According to rVV10, LaGaO2S (space group P4mm) has a lowest optical phonon frequency at Γ (imaginary shown as negative) of 124.0 cm^-1.

According to PET-OMat-S (machine-learned potential), ordered Zn0.2Hg0.8S0.4Te0.6 (space group R3m) has a lowest optical phonon frequency at Γ (imaginary shown as negative) of 17.36 cm^-1.

At the DFT (PBEsol) level, 3R-copper gallium oxide (under biaxial strain of +0.5% in the (10-10) plane) shows a lowest optical phonon frequency at Γ (imaginary shown as negative) of 130.4 cm^-1.

At the rVV10 level, Hf4Se2TeS5 (space group Cm) shows a lowest optical phonon frequency at Γ (imaginary shown as negative) of 50.78 cm^-1.

At the DFT (PBEsol) level, KLaTi2O6 (space group C2/m) (uniaxial strain ∥ [010]: +1%) shows a lowest optical phonon frequency at Γ (imaginary shown as negative) of 32.78 cm^-1, an orientationally averaged electronic relative permittivity εr,∞ of 3.752 and a directionally averaged long-wavelength refractive index of 1.937.

At the hybrid DFT (HSE06) level, Zr2CuSn (space group P4/mmm) shows a lowest optical phonon frequency at Γ (imaginary shown as negative) of 88.37 cm^-1.

According to DFT (PBEsol), ordered In0.8Al0.2P0.2As0.8 (space group R3m) (uniaxial strain ∥ [11-20]: -2%) has a lowest optical phonon frequency at Γ (imaginary shown as negative) of 32.01 cm^-1.

According to hybrid DFT (HSE06), BaSr2NiO4 (space group C2/c) (under 7.5 GPa) has a lowest optical phonon frequency at Γ (imaginary shown as negative) of -406.6 cm^-1.